{"compound": "GaIr2Y2", "space_group": "Immm", "method": "r2SCAN", "elastic constant C44 [GPa]": 19.7, "elastic constant C55 [GPa]": 35.2, "elastic constant C66 [GPa]": 63.0}
{"compound": "Ta2Fe", "space_group": "I4/mmm", "method": "r2SCAN", "zz component of the Ta electric-field-gradient tensor in its principal axis system [×10²¹ V/m²]": 2.64, "EFG asymmetry parameter η at the Ta site": 0.00, "magnitude of e²qQ/h at the Ta site [MHz]": 203, "highest-frequency Ta NQR line [MHz]": 43.4, "zz component of the Fe electric-field-gradient tensor in its principal axis system [×10²¹ V/m²]": -3.39, "EFG asymmetry parameter η at the Fe site": 0.00}
{"compound": "Cu2In2S3Te", "space_group": "C2", "method": "r2SCAN", "remark": "signs depend on the cell's orientation", "piezoelectric strain coefficient d14 [pC/N]": -4.5, "piezoelectric strain coefficient d16 [pC/N]": 4.0, "piezoelectric strain coefficient d21 [pC/N]": 1.7, "piezoelectric strain coefficient d22 [pC/N]": 0.2, "piezoelectric strain coefficient d23 [pC/N]": -1.3, "piezoelectric strain coefficient d25 [pC/N]": -3.0}
{"compound": "Ga2Mg2Se5", "space_group": "P-3m1", "system": "p-type conduction", "method": "HSE06+SOC", "maximum power factor per unit relaxation time (PF/τ) at room temperature [×10¹⁰ W/(m K² s)]": 5.6, "maximum power factor per unit relaxation time (PF/τ) at 600 K [×10¹⁰ W/(m K² s)]": 17, "maximum power factor per unit relaxation time (PF/τ) at 900 K [×10¹⁰ W/(m K² s)]": 31}
{"compound": "Ti2VSe4", "space_group": "C2/m", "method": "r2SCAN", "magnitude of e²qQ/h at the V site [MHz]": 0.706, "highest-frequency V NQR line [MHz]": 0.151}
{"compound": "Pb2PdS5U", "space_group": "Cmc21", "method": "r2SCAN", "abs(m_spin) on U (SOC) [Bohr magnetons]": 1.12}
{"compound": "K3Sb2", "space_group": "C2/c", "method": "r²SCAN+rVV10", "density of electronic states at ε_F [per eV per atom]": 0.78}
{"compound": "LiThPt2Ga2", "space_group": "P-3m1", "method": "r2SCAN", "density of states at the Fermi energy including spin-orbit interaction [per eV per atom]": 0.49}
{"compound": "1T-HfS2", "method": "r²SCAN+rVV10", "K_0 [GPa]": 39, "observed": "bulk modulus 31.9 GPa"}
{"compound": "MgS/Zn0.5625Mg0.4375S0.375Se0.625 heterojunction, (110) orientation, at the in-plane lattice constant of ZnSe0.8125Te0.1875", "method": "HSE06+SOC", "conduction band lineup (Zn0.5625Mg0.4375S0.375Se0.625 measured from MgS) [eV]": -0.424, "valence band lineup (MgS measured from Zn0.5625Mg0.4375S0.375Se0.625) [eV]": -1.03, "calculated E_g(MgS) [eV]": 4.36, "calculated E_g(Zn0.5625Mg0.4375S0.375Se0.625) [eV]": 2.91}
{"compound": "Mo(111)–ML InSe interface", "method": "r²SCAN+rVV10 with HSE06 band edges", "remark": "the sheet didn't stay whole; this method failed a lab check: a barrier's change between two contacts, against spectra", "E_c − E_F at the interface [eV]": 1.006, "E_F − E_v at the interface [eV]": 1.406}
{"compound": "HfS4V", "space_group": "I-4", "system": "magnetic moments reversed on every other (101) plane", "method": "r2SCAN", "maximum site-projected spin moment [Bohr magnetons]": 0.972}
{"compound": "RbIn3Cr2O8(OH)6", "space_group": "R-3m", "system": "electrons", "method": "HSE06+SOC", "remark": "The electrons are so heavy that they may hop rather than move in bands, which the calculation assumes", "S at carrier concentration 1e+18 cm⁻³ and T = 900 K [uV/K]": -837, "S at carrier concentration 1e+19 cm⁻³ and T = 900 K [uV/K]": -638, "S at carrier concentration 1e+20 cm⁻³ and T = 900 K [uV/K]": -440, "S at carrier concentration 1e+21 cm⁻³ and T = 900 K [uV/K]": -240}
{"compound": "F6FeSbTl2", "space_group": "P21/m", "system": "121Sb nuclear gamma resonance (NGR) spectrum", "method": "r²SCAN+rVV10", "chemical isomer shift of antimony with respect to InSb [mm/s]": -8.33, "Sb quadrupole interaction eQV_zz [mm/s]": 30.35, "zz component of the Sb electric-field-gradient tensor in its principal axis system [×10²¹ V/m²]": -69.2, "EFG asymmetry parameter η at the Sb site": 0.04}
{"compound": "Al11NO15", "space_group": "P1", "system": "point defect H_i", "method": "r²SCAN with HSE06 band edges", "remark": "further charges may be stable", "(+1/−1) thermodynamic transition level above the valence band edge [eV]": 4.25, "(+1/−1) thermodynamic transition level below the conduction band edge [eV]": 1.71}
{"compound": "BaN4SrTi2", "space_group": "P4mm", "system": "absolute temperature 600 K", "method": "r2SCAN", "median heat-carrier MFP [nm]": 7.3, "median speed of heat-carrying phonons [km/s]": 2.9, "median relaxation time of heat-carrying phonons [ps]": 3.1}
{"compound": "Ni0.875Cu0.125O", "space_group": "Fm-3m", "system": "random solid solution", "method": "r²SCAN+U", "mean first-shell distance R for Ni–O pairs [Å]": 2.09, "mean first-shell distance R for Cu–O pairs [Å]": 2.11}
{"compound": "AsGe2S2", "space_group": "C2/m", "method": "r²SCAN+SOC", "remark": "The undoped crystal's own electrons and holes change the coefficient by 10 μV/K or more up to 10²¹ per cm³ at 300 K, up to 10²¹ at 600 K and up to 10²¹ at 900 K, and the second set's often at heavier doping and lower temperature too. Those values hang on the overlap, and on giving electrons and holes the same relaxation time. r2SCAN can close a real gap. HSE06 gives these bands no gap", "undoped electrical conductivity over relaxation time along the third principal axis at room temperature [×10¹⁸ per Ω m s]": 4.1, "undoped electrical conductivity over relaxation time along the third principal axis at 600 K [×10¹⁸ per Ω m s]": 4.1, "undoped electrical conductivity over relaxation time along the third principal axis at 900 K [×10¹⁸ per Ω m s]": 4.1}
{"compound": "baryte (BaO4S)", "system": "point defect Li_i, at the allowed chemical potentials that minimize its formation energy", "method": "r²SCAN with HSE06 band edges", "remark": "further charges may be stable", "defect formation energy at the valence band maximum (q = +1) [eV]": -3.26}
{"compound": "O6TeY2", "space_group": "P212121", "method": "r2SCAN", "remark": "signs depend on the cell's orientation", "piezoelectric strain coefficient d14 [pC/N]": 3.1, "piezoelectric strain coefficient d25 [pC/N]": 5.8, "piezoelectric strain coefficient d36 [pC/N]": 1.4}
{"compound": "FeO6Sn2Zn", "space_group": "P1", "method": "r²SCAN+U", "bulk/shear modulus ratio": 3.13, "speed of longitudinal sound waves [km/s]": 5.93, "sound velocity v_T (shear mode) [km/s]": 2.81, "mean acoustic wave velocity [km/s]": 3.16, "T_Debye [K]": 416, "amorphous limit of the lattice thermal conductivity [W m-1 K-1]": 1.3}
{"compound": "1T-SiTe2", "space_group": "P-3m1", "method": "r²SCAN+rVV10", "ε_2 at 0.5 eV excluding the intraband (Drude) term": 5.6, "ε_2 at 0.75 eV excluding the intraband (Drude) term": 7.2, "ε_2 at 1 eV excluding the intraband (Drude) term": 6.4, "ε_2 at 1.25 eV excluding the intraband (Drude) term": 6.3, "ε_2 at 1.5 eV excluding the intraband (Drude) term": 6.8, "ε_2 at 2 eV excluding the intraband (Drude) term": 11}
{"compound": "OReSc3", "space_group": "Pm-3m", "method": "r2SCAN", "formation energy [eV per atom]": -1.28}
{"compound": "Ga2Se3TeZn", "space_group": "P1", "system": "p-type conduction", "method": "HSE06+SOC", "maximum power factor per unit relaxation time (PF/τ) at room temperature [×10¹⁰ W/(m K² s)]": 7.4, "maximum power factor per unit relaxation time (PF/τ) at 600 K [×10¹⁰ W/(m K² s)]": 24, "maximum power factor per unit relaxation time (PF/τ) at 900 K [×10¹⁰ W/(m K² s)]": 41}
{"compound": "La3AuGe3", "space_group": "Imm2", "method": "r2SCAN", "calculated band gap with SOC [eV]": 0.00}
{"compound": "AlK5O22W6", "space_group": "C2", "method": "r2SCAN", "d_NN(Al–O) [Å]": 1.74, "d_NN(W–O) [Å]": 1.74, "d_NN(K–O) [Å]": 2.56}
{"compound": "CaF2", "space_group": "Pnma", "system": "Li on Ca's site", "method": "r²SCAN with HSE06 band edges", "number of unpaired electrons per defect of charge +1": 0.00, "number of unpaired electrons per defect of charge 0": 1, "number of unpaired electrons per defect of charge -1": 0.00}
{"compound": "MnV6W5", "space_group": "Immm", "method": "r2SCAN", "K_0 [GPa]": 218}
{"compound": "BaBe2F8Pb", "space_group": "C2/m", "method": "HSE06", "calculated VBM–CBM gap [eV]": 7.07}
{"compound": "α-OsP4", "space_group": "P21/c", "system": "absolute temperature 600 K", "method": "r2SCAN", "cubic anharmonic force as a percentage of the harmonic force at classical thermal displacements": 16, "four-phonon percentage of the total scattering rate of heat-carrying phonons": 4, "percentage of κ_lat carried by phonon coherences": 2}
{"compound": "NbNi2Se2Te", "space_group": "P21/m", "method": "r²SCAN+rVV10", "mean Ni Bader volume [Å3]": 12.2, "mean Nb Bader volume [Å3]": 13.6, "mean Te Bader volume [Å3]": 30.5, "mean Se Bader volume [Å3]": 28.9}
{"compound": "AgF6Ni3O2", "space_group": "P-3m1", "method": "r²SCAN+U", "crystallographic density D_x [g/cm³]": 4.77, "signed distance to the hull of all other phases (positive above) [meV/atom]": 218, "total density of states (TDOS) at E_F [per eV per atom]": 0.22}